{"formula": "orthorhombic Hf3Ga2Al2", "sg": "Immm", "xc": "r²SCAN", "partial DOS of Hf 5d states at E_F per eV and Hf atom": 0.48, "partial DOS of Ga 4s states at E_F per eV and Ga atom": 0.010, "partial DOS of Ga 4p states at E_F per eV and Ga atom": 0.11, "partial DOS of Al 3p states at E_F per eV and Al atom": 0.097}
{"formula": "trigonal SrI2·6H2O", "sg": "P321", "xc": "r2SCAN+rVV10", "closest O–H contact distance [angstrom]": 0.97, "closest Sr–O contact distance [angstrom]": 2.54, "closest H–I contact distance [angstrom]": 2.60}
{"formula": "Ti2GaC MAX phase", "sg": "P63/mmc", "case": "O substituting for C, 1 in 8", "xc": "GGA-PBEsol", "density of states N(E) averaged over approximately E_F ± 0.4 eV [states/eV per atom]": 0.378}
{"formula": "tetragonal Sr2Rh4InSb3", "sg": "P-4m2", "xc": "r²SCAN", "Drude plasma energy ħΩ_p [eV]": 3.76, "Fermi velocity v_F (rms) [×10⁵ m/s]": 4.47, "ρλ [×10⁻¹⁶ Ω m²]": 16.4, "ħω_p,min [eV]": 3.26, "maximum Drude plasma frequency [eV]": 3.99, "ρ × λ (best axis) [×10⁻¹⁶ Ω m²]": 14.1}